Cr<sub>6</sub>TaGe<sub>6</sub> in P6/mmm, No. 191
functional: DFT-r2SCAN
unit cell volume: 175.4 Å³
number of formula units Z: 1